According to r2SCAN meta-GGA, rhombohedral Cr3V3Ge2 in R32 has a lattice parameter a of 6.545 Å, a c of 8.032 Å, a mass per unit volume of 7.591 g/cc, a mean NN distance of 2.382 Å, a shortest Cr nearest-neighbour distance of 2.316 Å and a distance from chromium to the furthest atom in its first coordination sphere of 2.838 Å.
At the r²SCAN+SOC level, CuGa3As2Te2 in P-4m2 (remark: The undoped crystal's own electrons and holes change the coefficient by 10 μV/K or more up to 10¹⁹ per cm³ at 600 K and up to 10¹⁹ at 900 K, and the second set's often at heavier doping and lower temperature too. Those values, of which some even have their sign reversed, hang on the gap, and on giving electrons and holes the same relaxation time. r2SCAN usually makes a gap too narrow. HSE06 gives these bands a gap of 0.80 eV) shows a ratio of a-axis electrical conductivity to relaxation time at room temperature without doping of 0.0023 ×10¹⁸ per Ω m s, a ratio of a-axis electrical conductivity to relaxation time at 600 K without doping of 0.16 ×10¹⁸ per Ω m s, a ratio of a-axis electrical conductivity to relaxation time at 900 K without doping of 1.0 ×10¹⁸ per Ω m s, a conductivity-to-relaxation-time ratio (undoped, c direction, 300 K) of 0.0017 ×10¹⁸ per Ω m s, a conductivity-to-relaxation-time ratio (undoped, c direction, 600 K) of 0.13 ×10¹⁸ per Ω m s and a conductivity-to-relaxation-time ratio (undoped, c direction, 900 K) of 0.73 ×10¹⁸ per Ω m s.
At the r2SCAN meta-GGA level, Gd2Ti4O11 in C2/c shows a hole effective mass at 2° from the c axis of 3.7 m_0, a b-axis hole effective mass of 8.3 m_0 and a hole effective mass at 2° from the a* axis of 12 m_0.
According to r2SCAN meta-GGA, Nb2Ni2Au in P4/mbm has a ρλ figure of merit along the worst transport axis of 21.7 ×10⁻¹⁶ Ω m².
At the r2SCAN meta-GGA level, monoclinic Ga4Ir2Sc3 in C2/m shows a DOS(EF) of 0.43 per eV per atom.
According to r2SCAN meta-GGA, hexagonal Tl3Eu in P63/mmc has a 6p-projected electron count per Tl site in the occupied bands of 1.7 and a normalized first moment of the occupied Tl 6p projected density of states about EF of -2.56 eV.
At the r2SCAN meta-GGA level, tetragonal Pt4Pd4Hf in I4/mmm shows a ħω_p (intraband, unscreened) of 5.25 eV, a minimum unscreened ħω_p over polarizations of 4.81 eV, a first (lowest) plasmon energy of 22.15 eV, a negative of the ratio of the real to the imaginary part of the permittivity at 633 nm of 0.27, a solar absorptivity of the opaque material of 34 % and a fraction of daylight transmitted by a 10-nm-thick film of 21 %.
According to r²SCAN+rVV10, YGe (010) [Cmcm] deposited on Ba5Sb4 (100) [Cmce] has a shortest nearest-neighbour distance across the interface of 2.75 Å and an interfacial dipole of 0.333 eV.